Crystal; Symmetry; Theory; E_above_hull [meV atom⁻¹]; Density [g/cm3]
Na2PuO3; C2/c; r²SCAN+U; 0.0; 6.67